First-principles data

SiH₂ClF [Cmc2₁]
functional: r²SCAN+rVV10
energy above the ground-state hull: 18 meV atom⁻¹
cohesive energy per atom: 3.56 eV/atom
ρ_calc: 1.77 g/cc

CaNaSb [P6̄2m]
functional: r²SCAN+rVV10
energy above the ground-state hull: 0.0 meV atom⁻¹
cohesive energy per atom: 3.00 eV/atom
ρ_calc: 3.59 g/cc
formation energy per atom including spin-orbit coupling: -0.956 eV/atom